Simulation summary

Task: estimate the GGA-PBEsol result for SnGe2S6 [C2/c] (on the lattice of SnGe2Se6) (remark: without LO-TO splitting).
Answer: highest-frequency Γ mode without LO–TO splitting 391 cm-1

Task: estimate the HSE06 + SOC result for positive charge carriers (holes) in AlGa2Te3 [C2/m, no. 12].
Answer: 900 K Seebeck coefficient when doped to 1e+18 carriers per cubic centimeter 629 uV/K, 900 K Seebeck coefficient when doped to 1e+19 carriers per cubic centimeter 431 uV/K, 900 K Seebeck coefficient when doped to 1e+20 carriers per cubic centimeter 237 uV/K and 900 K Seebeck coefficient when doped to 1e+21 carriers per cubic centimeter 82 uV/K

Q: What does DFT-LDA give for AgAu [R-3m, no. 166]?
A: The DOS within ~0.2 eV of EF is 0.269 states/eV per atom and the mean Fermi speed is 13.50 10⁵ m/s.

Q: What does r²SCAN give for the point defect S_O in CaO4W [C2/c, no. 15] (1/16 substitution)?
A: The a-axis lattice constant is 7.612 Å, the b-axis length is 11.62 Å, the c-axis length is 5.357 Å, the ⟨dNN⟩ at the dopant site is 2.199 Å and the per-atom volume change ΔV/V0 is 5.816 %.

Task: estimate the r2SCAN+rVV10 result for Th4GeTe4 [C2/m].
Answer: 6d-projected electron count per Th site in the occupied bands 2.8, 5f-projected electron count per Th site in the occupied bands 0.5, occupied Th 5f band centre relative to EF -1.99 eV, 4s-projected electron count per Ge site in the occupied bands 1.2, occupied Ge 4s band centre relative to EF -8.38 eV and 4p-projected electron count per Ge site in the occupied bands 2.8

Task: estimate the r²SCAN result for Au2Ga2In [P6_3/mmc, no. 194].
Answer: bulk resistivity at room temperature 12.0 μΩ-cm

Task: estimate the r2SCAN0 result for Zn2SiO4 [R-3].
Answer: formation energy from the elements -2.35 eV per atom
When it is measured, the formation enthalpy is -1636.7 kJ/mol (298 K).

Task: estimate the r²SCAN result for AuCuNiSr [Pc, no. 7] (2/2 SL).
Answer: formation energy from the elements -0.22 eV per atom

Task: estimate the HSE06 + SOC result for positive charge carriers (holes) in Pt3Sc2Si2 [Pbam, no. 55].
Answer: 600 K Seebeck coefficient when doped to 1e+18 carriers per cubic centimeter 22 uV/K, 600 K Seebeck coefficient when doped to 1e+19 carriers per cubic centimeter 22 uV/K, 600 K Seebeck coefficient when doped to 1e+20 carriers per cubic centimeter 23 uV/K and 600 K Seebeck coefficient when doped to 1e+21 carriers per cubic centimeter 21 uV/K

Q: What does r²SCAN give for VSbO4 [C2/c]?
A: The average volume per atom is 13.2 A^3/atom.

Task: estimate the r2SCAN with HSE06 band edges result for the point defect Cu_i in antifluorite Na2S.
Answer: ε(2+/+) − Ev 0.54 eV, Ec − ε(2+/+) 2.98 eV, ε(+/-) − Ev 3.18 eV and Ec − ε(+/-) 0.35 eV

Q: What does r2SCAN+U give for spinel Li2Mn3NiO8?
A: The nearest-neighbour Mn–O distance is 1.88 Å, the nearest-neighbour Li–O distance is 1.95 Å and the nearest-neighbour Ni–O distance is 2.06 Å.

Q: What does HSE06 + SOC give for Ag2BaS4Ti [I222, no. 23]?
A: The relaxation-time-normalized electrical conductivity of the undoped crystal parallel to the a axis at 900 K is 0.0025 ×10¹⁸ per Ω m s, the σb/τ (undoped, 900 K) is 0.0022 ×10¹⁸ per Ω m s and the undoped electrical conductivity over relaxation time along the c axis at 900 K is 0.0037 ×10¹⁸ per Ω m s.

Task: estimate the r2SCAN+U result for olivine CoO4P.
Answer: average Co Bader charge 1.85 e, average P Bader charge 3.88 e and average O Bader charge -1.43 e

Task: estimate the r²SCAN result for Al4Ir3La2Zn [P-4m2, no. 115].
Answer: La 5d projected DOS at the Fermi level (states/eV per La atom) 0.93, La 4f projected DOS at the Fermi level (states/eV per La atom) 0.11, Ir 5d projected DOS at the Fermi level (states/eV per Ir atom) 0.58, Zn 3d projected DOS at the Fermi level (states/eV per Zn atom) 0.020 and Al 3p projected DOS at the Fermi level (states/eV per Al atom) 0.59

Q: What does r²SCAN give for AgCaO4V [Pnma, no. 62] (T/K = 300)?
A: The third-order anharmonic force in classically sampled thermal configurations as a percent of the harmonic force is 16.